First-principles data

[r²SCAN with spin–orbit coupling] FeZrHf2 [Cmcm]: m_orb(Hf) for M ∥ a = -0.010 Bohr magnetons, m_orb(Fe) for M ∥ a = 0.030 Bohr magnetons, orbital magnetic moment of zirconium with spins along c = -0.003 Bohr magnetons, orbital magnetic moment of iron with spins along c = 0.027 Bohr magnetons